Crystal; Symmetry; Functional; Remark; Result
ZnInGaS4; I-4; DFT-r2SCAN; -; "u_rms of Zn along c at 298 K 0.115 angstrom; rms vibrational amplitude of zinc in a direction perpendicular to c at 298 K 0.109 angstrom; u_rms of In along c at 298 K 0.110 angstrom; rms vibrational amplitude of indium in a direction perpendicular to c at 298 K 0.100 angstrom; u_rms of Ga along c at 298 K 0.093 angstrom; rms vibrational amplitude of gallium in a direction perpendicular to c at 298 K 0.107 angstrom"
Be₂(AsO₄)(OH)·2H₂O; P2₁/c, #14; r²SCAN+rVV10; -; "arsenic electric field gradient (Vzz) 2.03 ×10²¹ V/m²; asymmetry parameter η of the As EFG tensor 0.69; magnitude of the As quadrupole coupling constant 15.3 MHz; highest nuclear quadrupole resonance frequency of arsenic 8.23 MHz"
C₉H₁₂Cu₂N₈O₃; P-1, #2; r²SCAN+rVV10; -; "K/G 2.35; longitudinal speed of sound 3.51 km s⁻¹; sound velocity vT (shear mode) 1.83 km s⁻¹; Debye velocity 2.05 km s⁻¹; Debye temp. 285 K; theoretical minimum κL 0.87 W m⁻¹ K⁻¹"
BaCu₃Ti₄O₁₂; Im-3, #204; DFT-r2SCAN; -; "electron effective mass mn* (density of states) 6.3 m₀; conduction-band effective DOS at 300 K 4e+20 cm⁻³; energy offset of the next same-spin conduction band 0.03 eV; hole mass 3.2 m₀; hole density-of-states effective mass 10 m₀; VB effective density of states at 300 K 8e+20 cm⁻³"
Al2Te5; Cmc21; r²SCAN+rVV10 and r²SCAN; -; "vibrational frequency with the highest IR intensity 57 cm⁻¹; intensity of the strongest IR band 785 km/mol; sum of infrared (IR) band intensities 2296 km/mol; frequency of the highest polar LO mode 385 cm⁻¹"
Mg₄Hf₄Cu₃AgZn₄; P-43m, #215; WC+SOC; -; theoretical electronic band gap 0.00 eV
La₂Sc₂O₅; Imma, #74; DFT-r2SCAN; -; "partial DOS of La 5d states at EF per eV and La atom 0.063; partial DOS of La 4f states at EF per eV and La atom 0.036; partial DOS of Sc 3d states at EF per eV and Sc atom 0.068; partial DOS of O 2p states at EF per eV and O atom 0.007"
V₂MoPt; P4/mmm, #123; DFT-r2SCAN; -; "partial DOS of V 3d states at EF per eV and V atom 1.19; partial DOS of Mo 4d states at EF per eV and Mo atom 0.26; partial DOS of Pt 5d states at EF per eV and Pt atom 0.51"
GdIrIn; P-62m, #189; DFT-r2SCAN; -; "d(log moment)/d(log volume) 0.03; B 116 GPa"
KCdAs; P4/nmm, #129; DFT-PBEsol; -; "softest optical mode frequency at q = 0 (negative if unstable) 63.59 cm⁻¹; κl,avg (300 K) 1.801 W m⁻¹ K⁻¹; 300 K lattice thermal conductivity (LTC) transverse to the c axis 2.203 W m⁻¹ K⁻¹; c-axis lattice thermal conductivity at 300 K 0.998 W m⁻¹ K⁻¹; mean κ_lat of the monoisotopic crystal at T = 300 K 1.811 W m⁻¹ K⁻¹"
CoNi2Ir; P2/m; DFT-r2SCAN; -; "cobalt electric field gradient (Vzz) 4.22 ×10²¹ V/m²; magnitude of the Co quadrupole coupling constant 42.8 MHz; highest nuclear quadrupole resonance frequency of cobalt 9.11 MHz"
Li₆FeO₄; P4₂/nmc, #137; r²SCAN+U; -; "electron effective mass mn* (density of states) 0.39 m₀; conduction-band effective DOS at 300 K 6.2e+18 cm⁻³; energy offset of the next same-spin conduction band 1.30 eV; energy offset to the CBM of the other spin channel 0.34 eV; hole mass 9.8 m₀; hole density-of-states effective mass 6.3 m₀"
Fr₂CuCr₄O₁₄·2H₂O; P-1, #2; r²SCAN+U; -; mh* along b 20 m₀
EuCr₂As₂; I4/mmm, #139; DFT-r2SCAN; metallic, and in good metals electrons carry most of the heat; "K/G 1.97; longitudinal speed of sound 3.91 km s⁻¹; sound velocity vT (shear mode) 2.15 km s⁻¹; Debye velocity 2.40 km s⁻¹; Debye temp. 263 K; theoretical minimum κL 0.62 W m⁻¹ K⁻¹"
Na₃Gd(BO₃)₂; P2₁/c, #14; DFT-r2SCAN; -; "valence band edge splitting ΔEv between spin channels 0.16 eV; opposite-spin conduction band edge above the CBM 0.00 eV"
Ba₂Mn₂As₂O; C2/m, #12; DFT-HSE06; -; theoretical minimum direct band gap 1.62 eV